DFT results

Q: What does r²SCAN give for orthorhombic Co2TaSc2 (Immm)?
A: The energy above the hull (EAH) is 133 meV/atom, the cohesive energy (E_coh) is 5.21 eV per atom, the electronic density of states at the Fermi level N(EF) is 0.61 per eV per atom, the band-structure Sommerfeld coefficient γ_band is 7.20 mJ/(mol K²), the density ρ is 7.68 g/cc and the energy of formation including the spin-orbit interaction is -0.120 eV per atom.

Q: What does r2SCAN+rVV10 give for monoclinic CoN2Se2 (C2/m)?
A: The energy above the hull (EAH) is 89 meV/atom, the cohesive energy (E_coh) is 4.14 eV per atom, the electronic density of states at the Fermi level N(EF) is 0.40 per eV per atom, the band-structure Sommerfeld coefficient γ_band is 4.75 mJ/(mol K²) and the density ρ is 4.28 g/cc.

Q: What does r2SCAN+rVV10 give for orthorhombic Ba2GeN (Pnma)?
A: The energy above the hull (EAH) is 25 meV/atom, the cohesive energy (E_coh) is 4.06 eV per atom, the electronic density of states at the Fermi level N(EF) is 0.73 per eV per atom, the band-structure Sommerfeld coefficient γ_band is 6.88 mJ/(mol K²) and the density ρ is 5.45 g/cc.

Task: estimate the r²SCAN result for monoclinic GaPdSr (P21/c).
Answer: energy above the hull (EAH) 0.0 meV/atom, cohesive energy (E_coh) 3.63 eV per atom, electronic density of states at the Fermi level N(EF) 0.36 per eV per atom, band-structure Sommerfeld coefficient γ_band 2.52 mJ/(mol K²) and density ρ 6.15 g/cc

Q: What does r²SCAN give for tetragonal Al2CuRh2FeTi2 (P-4m2)?
A: The energy above the hull (EAH) is 12 meV/atom, the cohesive energy (E_coh) is 5.20 eV per atom, the electronic density of states at the Fermi level N(EF) is 0.47 per eV per atom, the band-structure Sommerfeld coefficient γ_band is 8.88 mJ/(mol K²) and the density ρ is 7.26 g/cc.

Task: estimate the r²SCAN result for tetragonal Ni3MgLa2As4 (P-4m2).
Answer: energy above the hull (EAH) 73 meV/atom, cohesive energy (E_coh) 4.43 eV per atom, electronic density of states at the Fermi level N(EF) 0.38 per eV per atom, band-structure Sommerfeld coefficient γ_band 8.9 mJ/(mol K²) and density ρ 7.11 g/cc

Q: What does r²SCAN give for SrNiCuSi (P-3m1)?
A: The energy above the hull (EAH) is 10 meV/atom, the cohesive energy (E_coh) is 4.16 eV per atom, the electronic density of states at the Fermi level N(EF) is 0.38 per eV per atom, the band-structure Sommerfeld coefficient γ_band is 3.56 mJ/(mol K²) and the density ρ is 5.24 g/cc.

Task: estimate the r²SCAN result for tetragonal Pd5Fe4V (P4/mmm).
Answer: energy above the hull (EAH) 57 meV/atom, cohesive energy (E_coh) 4.51 eV per atom, electronic density of states at the Fermi level N(EF) 0.70 per eV per atom, band-structure Sommerfeld coefficient γ_band 16.6 mJ/(mol K²) and density ρ 9.75 g/cc

Task: estimate the r²SCAN result for PuSiPO (Pmc21).
Answer: energy above the hull (EAH) 566 meV/atom, cohesive energy (E_coh) 4.84 eV per atom, electronic density of states at the Fermi level N(EF) 0.57 per eV per atom, band-structure Sommerfeld coefficient γ_band 5.36 mJ/(mol K²), density ρ 7.10 g/cc and energy of formation including the spin-orbit interaction -1.286 eV per atom

Task: estimate the r²SCAN result for tetragonal In3Ni12Fe (P4/mmm).
Answer: energy above the hull (EAH) 56 meV/atom, cohesive energy (E_coh) 4.29 eV per atom, electronic density of states at the Fermi level N(EF) 0.58 per eV per atom, band-structure Sommerfeld coefficient γ_band 21.8 mJ/(mol K²) and density ρ 9.40 g/cc

Task: estimate the r²SCAN result for orthorhombic Ir2MnZr3 (Cmmm).
Answer: energy above the hull (EAH) 113 meV/atom, cohesive energy (E_coh) 6.38 eV per atom, electronic density of states at the Fermi level N(EF) 0.84 per eV per atom, band-structure Sommerfeld coefficient γ_band 11.82 mJ/(mol K²), density ρ 10.98 g/cc and energy of formation including the spin-orbit interaction -0.620 eV per atom

Task: estimate the r²SCAN result for tetragonal Ga2PtZr5 (I4/mcm).
Answer: energy above the hull (EAH) 65 meV/atom, cohesive energy (E_coh) 5.61 eV per atom, electronic density of states at the Fermi level N(EF) 0.94 per eV per atom, band-structure Sommerfeld coefficient γ_band 17.68 mJ/(mol K²), density ρ 8.17 g/cc and energy of formation including the spin-orbit interaction -0.638 eV per atom

Task: estimate the r²SCAN result for monoclinic Ga5Au2Mg5 (C2/m).
Answer: energy above the hull (EAH) 60 meV/atom, cohesive energy (E_coh) 2.72 eV per atom, electronic density of states at the Fermi level N(EF) 0.29 per eV per atom, band-structure Sommerfeld coefficient γ_band 8.2 mJ/(mol K²), density ρ 6.33 g/cc and energy of formation including the spin-orbit interaction -0.265 eV per atom

Q: What does r²SCAN give for orthorhombic Ag3Mg8Ba3 (Immm)?
A: The energy above the hull (EAH) is 82 meV/atom, the cohesive energy (E_coh) is 2.12 eV per atom, the electronic density of states at the Fermi level N(EF) is 0.53 per eV per atom, the band-structure Sommerfeld coefficient γ_band is 17.5 mJ/(mol K²) and the density ρ is 3.76 g/cc.

Q: What does r²SCAN give for CaY2Mg2 (Cmcm)?
A: The energy above the hull (EAH) is 44 meV/atom, the cohesive energy (E_coh) is 2.79 eV per atom, the electronic density of states at the Fermi level N(EF) is 0.83 per eV per atom, the band-structure Sommerfeld coefficient γ_band is 9.75 mJ/(mol K²) and the density ρ is 2.93 g/cc.

Q: What does r2SCAN+U give for monoclinic Ti9La4Si4O30 (C2/m)?
A: The energy above the hull (EAH) is 0.0 meV/atom, the electronic density of states at the Fermi level N(EF) is 0.04 per eV per atom, the band-structure Sommerfeld coefficient γ_band is 4.7 mJ/(mol K²) and the density ρ is 4.72 g/cc.